Simulation summary

With r2SCAN, we obtain for the CaN₈Na₈W₂Zn (1 0 1̄) surface [C2] a γ_surf of 1.08 J/m2.
Calculations on the Ir₂TaZn (2 1 3) surface [I4/mmm] with r2SCAN yield a γ_surf of 2.62 J/m2.
With r2SCAN, we obtain for the (100) surface of Sc4Co7Ge6 [Im-3m] (ending in half a plane of Sc4Co2 over Ge) a γ_surf of 2.27 J/m2.
Calculations on the H₃LiMg (101̄7) surface [R3c] with r2SCAN yield a γ_surf of 0.74 J/m2.
Calculations on the In₂Se₃Tl₂ (112̄2) surface [P6̄2m] with r2SCAN+rVV10 yield a γ_surf of 0.44 J/m2.
Calculations on the La₂S₃ (1 0 0) surface [P2₁/m] with r2SCAN yield a γ_surf of 0.70 J/m2.
With r2SCAN, we obtain for the P₅Tm (0 1 0) surface [P2₁/m] (top layer half a plane of TmP, then P) a γ_surf of 0.98 J/m2.
Calculations on the F₂Fe (0 1 0) surface [Pbcn] (11.5 Å film) with PBEsol (remark: not the ground state) yield a γ_surf of 0.68 J/m2.
With r2SCAN+rVV10, we obtain for the SSe₂Ti (1 0 1) surface [P2₁/m] a γ_surf of 0.28 J/m2.
With r2SCAN, we obtain for the As₂Mg₂Zn (112̄0) surface [P3m1] a γ_surf of 0.76 J/m2.
Calculations on the La₂P₄Zn (1 0 0) surface [P2₁] with r2SCAN yield a γ_surf of 0.70 J/m2.
With r2SCAN, we obtain for the Au₃Bi₄La₃ (1 1 1) surface [I4̄3d] a γ_surf of 0.87 J/m2.